{"formula": "trigonal Cu4K3RbSe4", "sg": "P-3m1, no. 164", "xc": "optB86b-vdW", "unit cell volume [Å³]": 293.2, "number of formula units Z": 1}
{"formula": "Mg2RuH6", "sg": "Fm-3m", "xc": "BLYP", "cell volume V [Å³]": 302.5, "number of formula units Z": 4}
{"formula": "cubic Au4NaCs3", "sg": "Pm-3m, no. 221", "xc": "HSE06", "unit cell volume (8 atoms) [Å³]": 375.1}
{"formula": "orthorhombic Au2Cs4SbP", "sg": "Amm2, no. 38", "xc": "PET-OMat-S (machine-learned potential)", "volume of the unit cell [Å³]": 650.4, "number of atoms in the cell": 16, "volume per atom [Å³]": 40.65}
{"formula": "monoclinic Bi3LiO6", "sg": "P21/c, no. 14", "xc": "r2SCAN+D4", "cell volume [Å³]": 269.0, "number of atoms in the cell": 20}
{"formula": "orthorhombic Zn2Pt5Ge", "sg": "Pbam, no. 55", "xc": "r2SCAN", "unit-cell volume [Å³]": 234.7, "number of atoms in the cell": 16}
{"formula": "Si", "sg": "P21/m", "xc": "PET-OMAD-S (machine-learned potential)", "unit-cell volume [Å³]": 206.1, "number of atoms in the cell": 10, "volume per atom [Å³]": 20.61}
{"formula": "trigonal Zn4S3Se", "sg": "P3m1, no. 156", "xc": "Stillinger-Weber (force field)", "unit cell volume [Å³]": 164.8, "number of formula units Z": 1, "volume per atom [Å³]": 20.60}
{"formula": "A15 SnV3", "sg": "Pm-3n, no. 223", "xc": "PBE0", "unit-cell volume [Å³]": 131.7, "number of formula units Z": 2}
{"formula": "orthorhombic cobalt(II) oxide (CoO)", "sg": "Cmc21, no. 36", "xc": "PET-OMat-S (machine-learned potential)", "remark": "doubtful", "volume of the conventional unit cell [Å³]": 98.56, "number of formula units Z": 4}
{"formula": "SnZr2N4", "sg": "Imma", "xc": "PBE", "unit cell volume (28 atoms) [Å³]": 385.7}
{"formula": "hexagonal sodium peroxide (NaO)", "sg": "P63/mmc, no. 194", "xc": "r2SCAN", "volume of the unit cell [Å³]": 97.58, "number of atoms in the cell": 8}
{"formula": "orthorhombic Ag3HgAsO4Te", "sg": "P212121, no. 19", "xc": "r2SCAN", "cell volume (Z = 4) [Å³]": 704.8}
{"formula": "GeBiSbSe4", "sg": "I-4m2", "xc": "PET-MAD-S 1.6 (machine-learned potential)", "unit cell volume [Å³]": 380.8, "number of atoms in the cell": 14}
{"formula": "AuSi", "sg": "Cmcm", "xc": "r2SCAN", "unit cell volume [Å³]": 155.4, "number of formula units Z": 4, "volume per atom [Å³]": 19.42}
{"formula": "tetragonal AlAgCa2Te4", "sg": "I-42m, no. 121", "xc": "PBEsol", "volume of the unit cell (16 atoms) [Å³]": 577.0}
{"formula": "monoclinic Sn2In2CuAg3", "sg": "Pm, no. 6", "xc": "PET-OMat-S (machine-learned potential)", "cell volume (Z = 1) [Å³]": 172.3}
{"formula": "trigonal SnGeSi6", "sg": "P3m1, no. 156", "xc": "LDA", "volume of the unit cell (8 atoms) [Å³]": 170.2}
{"formula": "Mo2N", "sg": "I41/amd", "xc": "rev-vdW-DF2", "unit cell volume [Å³]": 143.6, "number of formula units Z": 4}
{"formula": "cubic Ru3TiB", "sg": "Pm-3m, no. 221", "xc": "r2SCAN", "conventional cell volume [Å³]": 65.46, "number of atoms in the cell": 5}
{"formula": "tetragonal AlInRh2Fe2Ti2", "sg": "P-4m2, no. 115", "xc": "BEEF-vdW", "conventional cell volume (8 atoms) [Å³]": 113.5}
{"formula": "tetragonal NiSc2Li", "sg": "P4/mmm, no. 123", "xc": "MACE-MPA-0 (machine-learned potential)", "unit cell volume [Å³]": 75.94, "number of atoms in the cell": 4, "volume per atom [Å³]": 18.98}
{"formula": "hexagonal MoH", "sg": "P63/mmc, no. 194", "xc": "r2SCAN", "volume of the conventional unit cell [Å³]": 34.84, "number of atoms in the cell": 4}
{"formula": "BaSr3O4", "sg": "Pm-3m", "xc": "SevenNet-0 (machine-learned potential)", "volume of the conventional unit cell [Å³]": 151.2, "number of formula units Z": 1}